Computed values

r2SCAN predicts that the (101) surface plane of MgCuAs in P4/nmm, #129 (Mg-terminated, with Cu beneath) has an outer atoms move out from slab middle (Mg) of -0.41 Å.